crystal  space group  system  theory  remark  result
Ti5Sn2S12  C2/m  -  r2SCAN+rVV10  -  density ρ 3.60 g/cc; atomization energy per atom 4.88 eV/atom
MgSnP2  I-42d  -  r2SCAN  -  static dielectric constant ε0 10.7
aluminium orthophosphate (AlPO4)  I-4  under 4 GPa pressure  PBEsol  without LO-TO splitting  highest-frequency Γ mode without LO–TO splitting 1078 cm^-1
Ge2Si5  P1  neutral Ge antisite on the Si site (GeSi) (site 9 of 10), 28-atom simulation cell  HSE06  -  calculated largest energy gap near the Fermi level 1.105 eV; calculated HOMO-LUMO energy gap ΔEHL 1.105 eV
Hg2AlF5·2H2O  I4cm  -  r2SCAN+rVV10  -  volume per atom 11.0 Å³/atom
Pb2SbNbO6  Pmm2  -  SevenNet-l3i5 (machine-learned potential)  -  softest optical mode frequency at q = 0 (negative if unstable) -166.7 cm^-1
FePtNi  P3m1  -  PBEsol  -  density of states N(E) averaged over approximately EF ± 0.2 eV 0.841 states/eV per atom; average Fermi velocity 4.113 10⁵ m/s; electron spin polarization in an energy window around EF -57.75 %; max. atomic spin moment ms 2.806 Bohr magnetons
Zr2H2O3  R-3m  -  vdW-DF3-opt2  -  maximum zone-center phonon frequency without the nonanalytic correction 1300 cm^-1; frequency of the most intense Raman mode in the 700–1400 cm⁻¹ range 1300 cm^-1